Ba$_{2}$IrGa$_{6}$ (No. 164) / DFT-r2SCAN / L*: 81 / CIE 1976 a* coordinate: -3 / b* value: 8 / CIELAB chroma C*: 9
Sr$_{2}$RhPdZn (No. 44) / DFT-r2SCAN / L*: 73 / CIE 1976 a* coordinate: 4 / b* value: 2 / CIELAB chroma C*: 4
Sr$_{3}$Au$_{2}$Sn (No. 123) / DFT-r2SCAN / L*: 78 / CIE 1976 a* coordinate: 3 / b* value: 18 / CIELAB chroma C*: 18
Rh$_{2}$ZnGa (No. 123) / DFT-r2SCAN / L*: 76 / CIE 1976 a* coordinate: -2 / b* value: 0.00 / CIELAB chroma C*: 2
NbCoRuIn (No. 216) / DFT-r2SCAN / L*: 79 / CIE 1976 a* coordinate: -2 / b* value: -4 / CIELAB chroma C*: 4
Hf4AgSi4 (C2/m) / DFT-r2SCAN / L*: 75 / CIE 1976 a* coordinate: 0.00 / b* value: 2 / CIELAB chroma C*: 2
Ca$_{2}$LaY (No. 99) / DFT-r2SCAN / L*: 83 / CIE 1976 a* coordinate: -1 / b* value: 0.00 / CIELAB chroma C*: 1
LaMgCo$_{2}$Ge$_{2}$ (No. 99) / DFT-r2SCAN / L*: 73 / CIE 1976 a* coordinate: 2 / b* value: 3 / CIELAB chroma C*: 3